Computed values

Formula  Space group  Functional  Interband ε2 at 3 eV  Interband ε2 at 5 eV
orthorhombic Sr₂Au₃Ga₅  Ibam, orthorhombic  DFT-r2SCAN  7.6  5.7
monoclinic Ca₂Zn₂Ga₃  C2/m, monoclinic  DFT-r2SCAN  13  5.4